We ran r2SCAN meta-GGA on a neutral Sn vacancy in LaNiSn in Pnma (Sn-rich) and found that its unrelaxed formation energy E_f is 3.15 eV and its Δμ_tot is 0.0 Bohr magnetons.